{"formula": "Zr3P", "sg": "Pnma", "xc": "r2SCAN", "imaginary part of the interband dielectric function at 0.5 eV": 54, "imaginary part of the interband dielectric function at 0.75 eV": 41, "imaginary part of the interband dielectric function at 1 eV": 34, "imaginary part of the interband dielectric function at 1.25 eV": 33, "imaginary part of the interband dielectric function at 1.5 eV": 29, "imaginary part of the interband dielectric function at 2 eV": 23}
{"formula": "Zr5Si2C3", "sg": "R-3m", "xc": "HSE06", "calculated VBM–CBM gap [eV]": 0.0}
{"formula": "K2AuCuS2", "sg": "C2/m", "xc": "r2SCAN+D4", "mean high-frequency relative permittivity": 4.538, "polarization-averaged long-wavelength refractive index": 2.130}
{"formula": "F-43m BP(100) on I-43d Bi4Si3O12(100)", "xc": "r2SCAN+rVV10 with HSE06 band edges", "barrier height for holes going from BP to Bi4Si3O12 [eV]": 2.06}
{"formula": "ordered In0.5Ga0.5BAs2", "sg": "Amm2", "xc": "r2SCAN+SOC", "remark": "doubtful: the gap is so narrow that the bands may be inverted", "directionally averaged hole effective mass (harmonic mean) [m0]": 0.126}
{"formula": "Ge", "sg": "Fd-3m", "case": "Co migration by the interstitial mechanism, diamond-cubic, charge +1, unpaired electrons: 2", "xc": "HSE06", "remark": "The search reached its limit of time before it had tried every likely hop, so a lower path is likelier than usual", "3D migration energy barrier Em [eV]": 0.45}
{"formula": "Pt5Ni", "sg": "P4/mmm", "case": "spins alternating (100) planes", "xc": "r2SCAN", "remark": "doubtful", "magnetic moment [μB/atom]": 0.0}
{"formula": "YSbS3", "sg": "P21/m", "xc": "r2SCAN+rVV10", "root-mean-square displacement of sulfur atoms along a at 298 K [Å]": 0.092, "rms displacement of S along the b axis at 298 K [Å]": 0.092, "rms displacement of S along c at 298 K [Å]": 0.099}